{"compound": "ZnNi₂O₄", "space_group": "No. 88", "method": "r2SCAN+U", "mean Bader charge (Zn) [e]": 1.35, "mean Bader charge (Ni) [e]": 1.47, "mean Bader charge (O) [e]": -1.07}